formula	symmetry	system	theory	remark	result
La-Hf-Ni compound LaHfNi₂	P4/mmm, No. 123	-	r²SCAN	-	density of states at the Fermi level with spin-orbit coupling 0.82 per eV per atom; cohesion energy calculated with SO coupling 5.06 eV/atom
BiMnVO₅ (bismuth manganese vanadium oxide)	P1̄, No. 2	transition: Néel	HSE06 fit to orders	from a doubtful fit	mean-field Néel temperature T_N from HSE06 energy mapping 14 K; Curie–Weiss temperature ΘCW from a spin-model fit to HSE06 energies of magnetic orders -7 K; magnon bandwidth from HSE06 energy mapping 2 meV; magnon speed from a fit to HSE06 energies of magnetic configurations 0.8 km s⁻¹
CaFeSb2O6	R3	-	r²SCAN	doubtful: the cell isn't fully relaxed	largest local spin magnetic moment μ_spin 3.728 μ_B
ScRhPdSb (scandium rhodium palladium antimonide)	F4̄3m, No. 216	-	r²SCAN	metallic, and in good metals electrons carry most of the heat	B/G 7.12; compressional wave velocity 4.37 km s⁻¹; transverse wave speed cT 1.50 km s⁻¹; average sound velocity 1.71 km s⁻¹; θD 198 K; minimum lattice thermal conductivity κ_min 0.62 W m-1 K-1
La-Pd-Zn-Al compound La₂Pd₄Zn₃Al	P4̄m2, No. 115	-	r²SCAN	-	La 5d PDOS per atom integrated over occupied states 2.2; occupied La 5d band centre relative to EF -2.47 eV; La 4f PDOS per atom integrated over occupied states 0.2; occupied La 4f band centre relative to EF -1.93 eV; Pd 4d PDOS per atom integrated over occupied states 9.4; occupied Pd 4d band centre relative to EF -3.38 eV
Nb-V-Mo compound Nb₆VMo	I4/mmm, No. 139	-	r²SCAN	-	average volume per atom 17 A^3/atom
Rh-Pd-Pt compound RhPdPt	Pmmn, No. 59	-	r²SCAN	-	real part of the relative permittivity at 633 nm -29; ε″(633 nm) 23
SrZn(SeO₄)₂	R3̄, No. 148	holes	HSE06 + spin-orbit coupling	The holes are so heavy that they may hop rather than move in bands, which the calculation assumes	maximum power factor per unit relaxation time (PF/τ) at 300 K 25 ×10¹⁰ W/(m K² s); maximum power factor per unit relaxation time (PF/τ) at 600 K 30 ×10¹⁰ W/(m K² s); maximum power factor per unit relaxation time (PF/τ) at 900 K 29 ×10¹⁰ W/(m K² s)